Crystal; Symmetry; Method; Result
Sr3Pb3N2Bi2; P-3m1, No. 164; DFT (PBEsol); "conventional cell volume 539.0 Å³; number of formula units Z 2"
tetragonal PtO; -; rev-vdW-DF2; conventional cell volume (4 atoms) 52.08 Å³